| Crystal | Space group | Functional | Result |
|---|---|---|---|
| ErZn2 | Imma | r2SCAN | ΔE_hull 0.0 meV/atom; Fermi-level density of states 0.48 per eV per atom; γ_bare 3.39 mJ/(mol K²); volumetric mass density 8.66 g/cm^3 |
| ordered Hf₁.₅Zr₁.₅Sn | Pmmm | r2SCAN | ΔE_hull 85 meV/atom; crystal binding energy relative to isolated atoms 5.66 eV per atom; Fermi-level density of states 0.83 per eV per atom; γ_bare 7.84 mJ/(mol K²); volumetric mass density 9.91 g/cm^3; formation energy per atom including spin-orbit coupling -0.327 eV per atom |